Computed values

F6 N1 Nb1 O1 (space group P-1), (1-10)-oriented surface by r²SCAN+rVV10 => surface energy 0.21 J/m2
Al1 Li1 Si5 (space group Cmc2₁), (110)-oriented surface by DFT-r2SCAN => surface energy 0.94 J/m2
Cd1 Co4 Sc1 (space group F-43m), (110)-oriented surface by DFT-r2SCAN => surface energy 1.97 J/m2
copper selenophosphate (space group I-42m), (101)-oriented surface by DFT-r2SCAN => surface energy 0.35 J/m2
K1 La1 O7 Ta2 (space group Amm2), (102)-oriented surface by DFT-r2SCAN => surface energy 0.93 J/m2
La3Ga5O12 (space group Ia-3d), (110) surface by DFT-r2SCAN => surface energy 1.20 J/m2
N6 Nd1 Pr1 W2 (space group P2₁/m), (111)-oriented surface by DFT-r2SCAN => surface energy 0.86 J/m2
Cu11 La12 Sb16 (space group P-4), (121)-oriented surface by DFT-r2SCAN => surface energy 0.95 J/m2